| Compound | Symmetry | System | Method | Remark | Result |
|---|---|---|---|---|---|
| SrMgZn2Ga | I4mm | - | r2SCAN | - | unscreened intraband plasma energy 5.47 eV; minimum principal-axis bare plasma energy ħω_p,min 5.41 eV; lowest plasmon energy ħω_pl 11.27 eV; plasmonic FOM (−Re ε/Im ε) at 633 nm 0.35; solar absorptance α<sub>s</sub> (opaque) 35 %; visible light transmittance of a 10 nm film 26 % |
| α-quartz GeO2 | P3121 | Si on Ge's site next to a vacancy of Ge | HSE06 | Si_Ge–v_Ge(0) has rearranged away from the named sites; the host may rearrange around Si_Ge–v_Ge(0); Si_Ge–v_Ge can rearrange into a lower defect | M<sub>tot</sub> (q = 0) 0 Bohr magnetons |
| ordered InTe<sub>0.25</sub>S<sub>0.75</sub> | Pm, monoclinic | - | PBEsol | - | hole eff. mass (directional harmonic avg.) 0.382 m0; Voigt–Reuss–Hill shear modulus 19.43 GPa; E<sub>Hill</sub> 48.43 GPa; largest normal-mode wavenumber at the simulation cell's Brillouin-zone center 299.5 cm⁻¹; formation energy referenced to the Pnnm phases of InS and InTe 28.70 meV/atom; Poisson's ratio (Voigt–Reuss–Hill average) 0.246 |
| ScCrMn | I2<sub>1</sub>2<sub>1</sub>2<sub>1</sub>, orthorhombic | - | r2SCAN | - | average Bader volume of Sc 12.9 Å3; average Bader volume of Cr 20.4 Å3; average Bader volume of Mn 20.7 Å3 |
| YMgNi<sub>2</sub>In<sub>4</sub> | Amm2, orthorhombic | - | r2SCAN | - | Y 4d projected DOS at the Fermi level (states/eV per Y atom) 0.67; Ni 3d projected DOS at the Fermi level (states/eV per Ni atom) 0.39; In 5s projected DOS at the Fermi level (states/eV per In atom) 0.045; In 5p projected DOS at the Fermi level (states/eV per In atom) 0.32 |
| Eu<sub>2</sub>IrGa<sub>3</sub> | P6<sub>3</sub>/mmc, hexagonal | - | r2SCAN | - | free-carrier plasma frequency 2.01 eV; RMS Fermi velocity 1.86 ×10⁵ m/s; ρ<sub>0λ</sub> product 25.3 ×10⁻¹⁶ Ω m²; lowest free-carrier plasma energy 1.93 eV; highest plasma frequency ω<sub>p</sub> in any direction 2.05 eV; product of bulk resistivity and mean free path (ρ<sub>0λ</sub>) along the optimal axis 24.1 ×10⁻¹⁶ Ω m² |
| CsCuHfTe<sub>2</sub>Se | P2<sub>1</sub>/m, monoclinic | - | r2SCAN+rVV10 | - | computed smallest direct gap 0.21 eV; computed band-gap energy (incl. SOC) 0.11 eV |
| Al<sub>2</sub>Ge<sub>2</sub>O<sub>7</sub> | C2/c, monoclinic | - | r2SCAN | - | electron effective mass at 12° from the normal to the ab plane 0.39 m0; electron effective mass m<sub>e</sub>* at 12° from a 0.42 m0; electron effective mass along [010] 0.43 m0 |
| Y<sub>2</sub>Ir<sub>3</sub>Al | R-3m, rhombohedral | - | r2SCAN | - | rigidity modulus 69 GPa; Young's modulus of elasticity 182 GPa |
| Sr<sub>2</sub>PtAg | P4/mmm, tetragonal | - | r2SCAN | - | Fermi-level density of states g(E<sub>F</sub>) in the presence of SOC 0.52 per eV per atom |
| SrNi<sub>2</sub>Sn<sub>2</sub>O<sub>7</sub> | I4/mmm, tetragonal | - | r2SCAN+U | without LO-TO splitting | ω<sub>max</sub>(Γ) 808 cm⁻¹ |
| AcMn<sub>3</sub>Ga<sub>4</sub>O<sub>12</sub> | Im-3, cubic | - | r2SCAN+U | - | CBM effective mass 7.20 m0 |
| ZrTi2InC | P4/mmm | - | PBEsol | - | elastic modulus C<sub>33</sub> 310.0 GPa; elastic modulus C<sub>44</sub> 66.25 GPa; Drude plasma energy ħω_p averaged over directions 2.795 eV; basal-plane Drude plasma energy ħω_p 2.610 eV; intraband plasma energy for polarisation parallel to the c axis 3.132 eV; ρ<sub>0λ</sub> averaged over transport directions 16.22 10⁻¹⁶ Ω m² |
| RbCN | Pmmn, orthorhombic | - | PBEsol | - | static relative permittivity 4.9 |
| CsAuSeS | Pmc2<sub>1</sub>, orthorhombic | 2/2 superlattice | r2SCAN | - | CBM effective mass 0.59 m0 |
| Ta<sub>2</sub>Te | P4/nmm, tetragonal | - | PBEsol + SOC | - | dimensionless electron–phonon coupling (EPC) strength λ 0.63; share of the total EPC constant due to the three lowest-frequency phonon branches 39 %; T<sub>c</sub> 2.4 K; superconducting Tc from anisotropic theory 2.7 K; superconducting transition temperature from the McMillan formula 2.7 K; Tc (Allen-Dynes) 2.8 K |
| Ho<sub>2</sub>Cu<sub>2</sub>O<sub>5</sub> | Pna2<sub>1</sub>, orthorhombic | - | r2SCAN | - | ΔH<sub>f</sub> -2.50 eV/atom |
| Gd<sub>2</sub>W<sub>3</sub>O<sub>12</sub> | Ia-3d, cubic | - | r2SCAN, with HSE06's ε∞ | - | top of the phonon spectrum at Γ with the LO–TO correction applied 992 cm⁻¹; Reststrahlen band width (Re ε < 0) within 770–1250 cm⁻¹ 122 cm⁻¹ |
| TiCo<sub>3</sub>/Si(111) metal-semiconductor junction | - | - | r2SCAN | - | specific interface energy γ<sub>i</sub> 0.25 J/m² |
| Sb<sub>2</sub>Te<sub>2</sub>Se/In2Se3-tet vdW heterojunction | - | - | r2SCAN+rVV10 | - | binding energy per unit area 13.67 meV Å⁻²; interlayer distance d 3.543 Å; interface dipole Δ -0.102 eV |
| RbCaVI<sub>2</sub>Cl<sub>4</sub> | C2, monoclinic | moments aligned ferromagnetically | B3LYP | - | maximum local spin moment 1.744 Bohr magnetons |
| MoRh<sub>2</sub>Pd | Pmmn, orthorhombic | - | r2SCAN | - | rigidity modulus 105 GPa; Young's modulus of elasticity 280 GPa; Poisson's ratio (μ) 0.33; ρ<sub>calc</sub> 11.9 g cm⁻³; bulk modulus 272 GPa; Ranganathan–Ostoja-Starzewski anisotropy index 0.17 |
| Ti<sub>2</sub>VIn | P4/mmm, tetragonal | - | r2SCAN | - | ΔH<sub>f</sub> -0.19 eV/atom |
| Cs<sub>2</sub>InAcBr<sub>6</sub> | P2<sub>1</sub>/c, monoclinic | - | r2SCAN+rVV10 | - | average QTAIM charge of Cs 0.85 e; average QTAIM charge of In 0.75 e; average QTAIM charge of Ac 2.15 e; average QTAIM charge of Br -0.77 e |